Simulation summary

Q: What does AMSET (r2SCAN's bands fitted to HSE06's, with spin-orbit coupling) give for spinel Ga2ZnO4 (Fd-3m) (temperature: 300, bands: hse06, carriers: holes, doping: 19)?
A: The Fröhlich scattering fraction for holes in the impurity-free crystal at 300 K is 75 %, the 1/τ_POP (holes, pure crystal, 300 K) is 43.1 per ps and the Seebeck coefficient calculated with AMSET at 300 K and a hole concentration of 10¹⁹ cm⁻³ is 555 μV K⁻¹.